Calculations on B2 IrLu with MS2 yield a net moment of 0.00 μB/formula unit.
With r²SCAN+rVV10, we obtain for MnNiAg2 [P4/mmm] (remark: another spin order may be lower) a total spin moment of 4.58 μB per formula unit.
With r²SCAN, we obtain for TaCoZn3N4 [No. 35] a magnetic moment per formula unit of 0.00 μB.
With WC, we obtain for L12 Pd3Fe [No. 221] a magnetic moment of 4.33 μB/formula unit.
With r²SCAN+rVV10, we obtain for SnScNaN2 [No. 186] a magnetic moment of 0.00 μB per formula unit.
Calculations on KNa2CuC4 [R-3m] with r²SCAN yield a total spin moment per formula unit of 0.00 μB.
Calculations on Ba2ZnSe3 [Pnma] with r²SCAN+rVV10 yield a net moment per formula unit of 0.00 μB.
Calculations on YIrSi [Pnma] with r²SCAN yield a magnetic moment per formula unit of 0.00 μB.
Calculations on NiPd4In [Cmmm] with vdW-DF-cx (remark: another spin order may be lower) yield a total magnetization per formula unit of 0.70 Bohr magnetons.
With r²SCAN, we obtain for Nb2TaMg [No. 67] a net magnetic moment of 0.00 μB/formula unit.
With r²SCAN, we obtain for Ca2YAgHg2O6 [P21/m] a total magnetization per formula unit of 0.00 Bohr magnetons.
With r²SCAN, we obtain for Mn2La3N3P2 [No. 139] (remark: another spin order may be lower) a magnetic moment of 3.74 μB per formula unit.
With r²SCAN+rVV10, we obtain for Sb2Se2S [P63mc] a net magnetic moment of 0.00 μB per formula unit.
With r²SCAN, we obtain for Ni4PtMn [No. 10] (remark: another spin order may be lower) a total spin moment of 7.00 μB per formula unit.
With HSE06, we obtain for Li4RuIrO6 [C2] (remark: other calculations of this phase find no net moment) a magnetic moment of 3.0 μB/formula unit.
Calculations on Ti2Ta [No. 227] with SCAN (remark: another spin order may be lower) yield a total spin moment per formula unit of 2.06 μB.